HfRuN2 in P4/mmm
functional: GGA-PBE
volume of the conventional unit cell: 43.59 Å³
number of atoms in the cell: 4

LiVMoO6 in Immm
functional: GGA-PBE
conventional cell volume (36 atoms): 1058 Å³

Ti2AlC MAX phase in P6_3/mmc
functional: AM05
cell volume V: 108.7 Å³
number of atoms in the cell: 8

TiNbB4 in P6/mmm
functional: r²SCAN
cell volume: 53.16 Å³
number of atoms in the cell: 6